DFT results

Calculations on PtRh₃Ca₂ in R3̄m, no. 166 with optB88-vdW yield a unit cell volume (hexagonal axes, 18 atoms) of 326.5 Å³.

Calculations on Al₄In₂N₃P₃ in Cm, no. 8 with r2SCAN yield a cell volume V of 395.3 Å³ and a number of formula units Z of 2.